First-principles data

tetragonal La3W2N6 in I4/mmm by PET-OMAD-S (machine-learned potential) -> cell volume 322.6 Å³, number of atoms in the cell 22
WS in P-6m2 by PET-OMAD-S (machine-learned potential) -> cell volume 28.23 Å³, number of atoms in the cell 2
hexagonal CoPt in P6_3/mmc by GGA-PBEsol -> cell volume 52.30 Å³, number of atoms in the cell 4, volume per atom 13.07 Å³
cubic ZrGeF6 in Fm-3m by HSE -> cell volume (Z = 4) 618.9 Å³
B20 PtAl in P213 by LAK -> cell volume 118.0 Å³, number of formula units Z 4, volume per atom 14.75 Å³
cubic MgO in F-43m by r²SCAN -> cell volume 95.12 Å³, number of atoms in the cell 8
Rb2PdBi2 in Cmcm by r²SCAN+rVV10 -> cell volume (Z = 4) 725.4 Å³
orthorhombic SnSi2O4 in Pmc2_1 by r²SCAN -> cell volume (28 atoms) 321.0 Å³
monoclinic Ca2YC6 in C2/m by r²SCAN -> cell volume 539.6 Å³, number of formula units Z 4, volume per atom 14.99 Å³
alpha-GeTe in R3m by DFT-LDA -> cell volume (hexagonal axes, Z = 3) 156.3 Å³
LiPdZn in Cmmm by r²SCAN -> cell volume (Z = 4) 166.3 Å³, volume per atom 13.86 Å³
LiAgPbF6 in P312 by GGA-PBEsol -> cell volume (Z = 1) 128.5 Å³, volume per atom 14.28 Å³
trigonal MgZnO2 in P3m1 by PET-OMAD-S (machine-learned potential) -> cell volume 142.4 Å³, number of formula units Z 3, volume per atom 11.87 Å³
BeMnO3 in C2/m by r²SCAN+U -> cell volume 169.0 Å³, number of formula units Z 4
tetragonal Zr5FeAl2 in I4/mcm by r²SCAN -> cell volume (Z = 4) 645.4 Å³, volume per atom 20.17 Å³
Co4Mn3Al in Im-3m by MACE-MPA-0 (machine-learned potential) -> cell volume (16 atoms) 188.6 Å³, volume per atom 11.79 Å³
hexagonal HoAuIn in P-62m by r²SCAN -> cell volume (9 atoms) 201.6 Å³
orthorhombic AgZn5 in Cmmm by HSE -> cell volume 184.1 Å³, number of formula units Z 2, volume per atom 15.34 Å³
tetragonal BaTh2W6Si6C3 in P4/mmm by r²SCAN -> cell volume (Z = 1) 306.2 Å³, volume per atom 17.01 Å³
orthorhombic BaSnZr2O6 in Amm2 by MACE-MPA-0 (machine-learned potential) -> cell volume 306.4 Å³, number of formula units Z 2
orthorhombic La4MnPdN4 in Cmmm by r²SCAN -> cell volume (20 atoms) 360.1 Å³
cubic Hf2Ru6C in Fm-3m by GGA-PBEsol -> cell volume (36 atoms) 497.4 Å³, volume per atom 13.82 Å³
tetragonal NaLa2MnS5 in I4/mcm by r²SCAN -> cell volume 868.3 Å³, number of formula units Z 4, volume per atom 24.12 Å³
ZnTeO3 in P21/c by r²SCAN -> cell volume (20 atoms) 295.2 Å³